Computed values

When ScLaAgCu (F4̄3m) is calculated with r2SCAN+SOC, the formation energy is -0.14 eV per atom.

When Fr₂SbF₈ (C2/m) is calculated with r²SCAN, the nearest neighbours (Sb–F) is 1.89 Å, the nearest neighbours (F–F) is 1.98 Å and the nearest neighbours (Fr–F) is 2.97 Å.

We ran HSE on aluminum niobate (F4̄3m) and found that its calculated least direct gap is 6.58 eV and its calculated band gap with spin-orbit coupling is 6.58 eV.

We ran r2SCAN+rVV10 with HSE06 band edges on In (101) [I4/mmm] deposited on MgI₂ (0001) [P3̄m1] (remark: this method failed a lab check: a barrier's change between two metals on one substrate) and found that its electron barrier is 1.11 eV and its hole barrier is 3.03 eV.

We ran r²SCAN on the (1 0 1̄) face of Ba₅SrO₆ (C2/m) (Ba₅SrO₆ termination above Ba₅SrO₆, from the bulk band edges) and found that its surface ionization energy is 3.41 eV.

We ran WC on zinc arsenide (P3̄m1) and found that its density of states within about 0.2 eV of the Fermi level is 0.238 states/eV per atom.

We ran BEEF-vdW on O replacing P (OP) (site 5 of 5) in ordered Ga₀.₆₂₅Al₀.₃₇₅P₀.₆₂₅As₀.₃₇₅ (Pm) (1 out of 10) (remark: doubtful: it includes the strain energy of another functional's geometry) and found that its substitution energy is -1.26 eV.

We ran r²SCAN on Co₆Ga₂Al (C2/m) and found that its volume is 11.8 Å³ per atom.

We ran r²SCAN on NbCrB₂ (Amm2) and found that its quadrupole coupling size (Cr) is 6.91 MHz and its highest NQR line (Cr) is 3.55 MHz.

When ordered PbSnS₀.₅Se₁.₅ (Pmm2) (+0.75% [010] uniaxial strain) is calculated with BEEF-vdW, the volume is 29.7 Å³ per atom.

When I4/mmm TiAl3(101) on P-4m2 HgCdTe2(001) [zincblende (100)] is calculated with r2SCAN+rVV10 with HSE06 band edges (remark: this method failed a lab check: a barrier's change between two metals on one substrate), the electron barrier is -0.29 eV and the hole barrier is 0.72 eV.

We ran r²SCAN on CuCd₂InSe₄ (Cm) ((010) in-plane biaxial strain of +1%) and found that its lowest optical phonon at the zone centre (negative if imaginary) is 37.58 cm⁻¹.

When Fe₁₄RuIr (Cmmm) is calculated with r²SCAN, the states at Fermi level with spin-orbit coupling is 0.67 per eV per atom and the cohesive energy with spin-orbit coupling is 4.85 eV/atom.

When La₂SbO₂ (I4/mmm) is calculated with r²SCAN, the plasma frequency is 4.06 eV, the rms Fermi velocity is 9.31 ×10⁵ m/s, the resistivity times mean free path is 27.7 ×10⁻¹⁶ Ω m², the lowest plasma frequency is 0.29 eV, the highest plasma frequency is 4.97 eV and the resistivity times mean free path along best axis is 18.5 ×10⁻¹⁶ Ω m².

We ran r²SCAN on BaCu4Ga4 (I4/m) and found that its absorption of a small sphere in water (400 to 700 nm) is 13 μm²/μm³ and its absorption of a small sphere in water (700 to 1350 nm) is 3.4 μm²/μm³.

We ran r²SCAN on Mg₄IrPtSn₂ (P6̄m2) and found that its nearest neighbours (Ir–Sn) is 2.64 Å, its nearest neighbours (Pt–Sn) is 2.64 Å, its nearest neighbours (Mg–Ir) is 2.76 Å and its nearest neighbours (Mg–Pt) is 2.84 Å.

When Zr5NbC6 (C2/m) is calculated with r²SCAN, the bulk modulus is 244 GPa.

We ran r2SCAN+rVV10 with HSE06 band edges on Se on Hg's site in Mg3HgSe4 (P-43m) (remark: further charges may be stable) and found that its zero phonon line (electron capture at charge +1) is 1.53 eV, its relaxation energy (electron capture at charge +1) is 0.69 eV, its mean phonon energy (electron capture at charge +1) is 24 meV, its classical barrier to nonradiative capture (electron capture at charge +1) is 0.26 eV, its emission peak if radiative (electron capture at charge +1) is 0.84 eV and its emission width at 300 K (electron capture at charge +1) is 0.46 eV.

We ran HSE on NbNi₂ (Cmcm) ((001) in-plane biaxial strain of +0.8%) and found that its lowest optical phonon at the zone centre (negative if imaginary) is 31.35 cm⁻¹.

We ran r²SCAN on Ba₇In₁₀ (R3̄m) and found that its volume is 35.5 Å³ per atom.

When Fe₅CoPd₂Ni₂ (P4/mmm) is calculated with PBEsol+DMFT, the largest lasting moment of a d shell in the paramagnet is 2.596 μB and the largest instantaneous moment of a d shell is 2.793 μB.

We ran r²SCAN on Ti₂NbRh (P4/mmm) and found that its permittivity at 633 nm (ε1) is -4.6 and its permittivity at 633 nm (ε2) is 22.

We ran r2SCAN+DMFT at 600 K with a fixed double counting on YMn₂Co₄Ge₆ (Cmmm) (double counting: fixed, bands: r2scan, kelvin: 600) and found that its magnetic ions' share of the states at the poorer edge of the gap by DMFT, taken as 0 if there is no gap or a wide band sets it is 0.00 % and its mean lasting moment of the Mn atoms by DMFT is 2.35 μB.

When BiAuHfTe₄ (Cm) is calculated with r2SCAN+rVV10, the density is 8.19 g/cm³, the energy above competing phases is 67 meV/atom and the cohesive energy is 3.75 eV/atom.

When Ge₂Bi₂S₅ (P3̄m1) is calculated with r2SCAN+rVV10, the lattice constant a is 3.924 Å, the lattice constant c is 15.66 Å, the density is 5.752 g/cm³ and the mean distance to the nearest neighbour is 2.712 Å.

When ScPt6Ga (P4/mmm) is calculated with r²SCAN, the states at the Fermi level is 0.66 per eV per atom.

When the (1 1 0) face of CsN₂ (Immm) is calculated with r²SCAN, the surface energy is 0.12 J/m².

When Y₂FeIr₄Si₃ (P4̄m2) is calculated with r²SCAN, the mean Bader charge (Y) is 1.82 e, the mean Bader charge (Fe) is 0.50 e, the mean Bader charge (Ir) is -1.85 e and the mean Bader charge (Si) is 1.08 e.

When Pt2SnSb (P-6m2) is calculated with r²SCAN, the permittivity at 633 nm (ε1) is -7.8 and the permittivity at 633 nm (ε2) is 20.

We ran r²SCAN on Ti₂NbMo₃ (Cmmm) and found that its electrons per atom (filled shells, Ti 3d) is 2.8, its band centre from the Fermi level (filled shells, Ti 3d) is -1.39 eV, its electrons per atom (filled shells, Nb 4d) is 4.3, its band centre from the Fermi level (filled shells, Nb 4d) is -2.10 eV, its electrons per atom (filled shells, Mo 4d) is 5.4 and its band centre from the Fermi level (filled shells, Mo 4d) is -1.78 eV.

When CaTi₂Bi₂O (P4/mmm) is calculated with r²SCAN, the volume is 22.3 Å³ per atom.

When SrCuScTe₂Se (Cmcm) (at T = 600 K) is calculated with r2SCAN+rVV10, the cubic forces at classical thermal displacements percent of harmonic is 30, the four phonon percent of heat carrying phonons scattering is 16 and the tunnelling percent of conductivity is 19.